First-principles data

According to PBEsol, Ga5As2Sb3 in I-4m2 has a lowest zone-center optical phonon frequency (negative if imaginary) of 44.97 cm^-1, a directionally averaged lattice thermal conductivity κ_L at room temperature of 15.71 W/m-K, a 300 K lattice thermal conductivity (LTC) transverse to the c axis of 17.57 W/m-K and an orientation-averaged phonon thermal conductivity at room temperature for isotopically pure material of 15.97 W/m-K.
At the r²SCAN level, CaBe2Ge2-type PrNi2As2 shows a K_0 of 127 GPa.
At the PBEsol level, LiTi2PbO6 in C2/c shows a formation energy of -2.42 eV per atom.
According to SevenNet-l3i5 (machine-learned potential), SnSiO4 in F-43m has a Voigt–Reuss–Hill shear modulus of 21.03 GPa, a polycrystalline Young's modulus (Hill) of 58.88 GPa, a C11 of 112.9 GPa, a C12 of 91.07 GPa, a C44 of 32.55 GPa and a Voigt-Reuss-Hill Poisson ratio ν_VRH of 0.400.
According to PBEsol, TbYCuInC in Pmm2 (2 + 2 superlattice) has a mean atomic volume of 19.0 Å³/atom.
According to r²SCAN, amorphous W50Ta24B26 (at.%) (remark: a learned potential made the glass) has a specific electrical resistance at room temperature (Kubo-Greenwood) of 174 micro-ohm cm.
According to r2SCAN+rVV10, C12H12Br2MnN4O2 in C2/c has an average spin moment m_s per Mn site including the moments it induces of 5 Bohr magnetons.
According to r²SCAN, a Pt5InP(0 0 1) slab in P4/mmm (terminated by a half layer of P over 2 Pt) has a work function φ of 5.55 eV.
At the PBEsol level, WCrNi6 in Pmm2 shows a DOS near E_F (about ±0.4 eV) of 0.938 states/eV per atom and a maximum local spin moment of 1.351 Bohr magnetons.
At the r2SCAN+D3(BJ) level, Ne in Fm-3m (remark: doubtful: two programs disagree under rVV10) shows a hole conductivity effective mass (directional harmonic mean) of 5.444 m₀.
According to r2SCAN+rVV10, manganese disulfide in C2/m has a magnetic moment per atom of 0.00 μB per atom.
At the r2SCAN+rVV10 level, Li2MgAs2 in R-3m shows an energy relative to competing phases of 102 meV/atom and a density of states at the Fermi level of 0.01 per eV per atom.
According to r²SCAN, NaBa4B3N6 in Im-3m has a m_e* of 0.55 m₀.
At the r2SCAN+rVV10 level, Pd(111) on a wurtzite-structured ZnO(10−10) substrate (remark: this method failed a lab check: a work of adhesion's change between two substrates) shows an ideal work of separation (W_sep) of 1.71 J m-2, an adhesion work (no more than twice the surface energy of the metal) of 1.71 J m-2 and a contact angle of 95.4 degrees.
According to HSE06, Cs2NbSBr5 in I4mm has a calculated smallest direct band-gap energy E_g,dir of 2.37 eV, a calculated E_gap with SO coupling of 2.20 eV and a calculated spin-orbit-corrected direct band-gap energy of 2.26 eV.
At the r²SCAN level, RhCuAuZn in Pmmm shows a R(450 nm) of 49 %, a R(550 nm) of 52 %, a R(633 nm) of 57 % and a R(650 nm) of 57 %.
According to optB88-vdW, Mg2CaBN3 in P63/mmc (-1% biaxial strain in the (0001) plane) has a calculated E_g of 0.00 eV.
At the PBE0 level, Tb4GaSbS9 in Aea2 (on the r2SCAN structure) (remark: 4f levels left out) shows a calculated E_g of 3.81 eV. In experiments on it, the band gap is 2.44 eV (orthorhombic).
At the RPBE level, the (112) surface of Ca3Pd4As4 in Pmmm (remark: on (112), next to As, Ca and Pd) shows a RPBE dissociative adsorption energy of O2 (adjacent fragments) of -3.94 eV.
According to r2SCAN shifted to the HSE06 gap, CaLaGa3O7 in P21 has a long-wavelength index of refraction of 1.81, an electronic part of the relative permittivity (ε_el) of 3.27, a refractive index at 589 nm of 1.84, a static electronic birefringence of 0.028, a birefringence value (Δn) at λ = 589 nm of 0.028 and an Abbe number (ν_d) of 43.
According to r2SCAN+U, Cu2CoF9 in C2/m has an E above hull of 36 meV/atom and a density of 3.75 g/cm3.
According to HSE06 with spin–orbit coupling, electrons in the conduction band of wurtzite zinc(II) oxide has a thermopower at 600 K for a doping level of 1e+18 cm⁻³ of -406 uV/K, a thermopower at 600 K for a doping level of 1e+19 cm⁻³ of -216 uV/K and a thermopower at 600 K for a doping level of 1e+20 cm⁻³ of -72 uV/K.
At the r²SCAN level, the (100) surface of Hf2Cr2C3 in C2/m (ending in half a plane of C over Hf) shows an out-of-plane displacement of outer carbon atoms (positive away from the slab centre) of -0.23 angstrom.
At the r²SCAN level, BaSrYCu4O8 in Amm2 shows a density of states at the Fermi level of 0.16 per eV per atom.